First-principles data

We ran r2SCAN+rVV10 on Eu3Al2As4 (C2/c) and found that its magnetic moment is 21.00 μB/formula unit.
When Ni2In-type SrH$_{2}$ is calculated with HSE06, the magnetic moment is 0.00 μB/formula unit.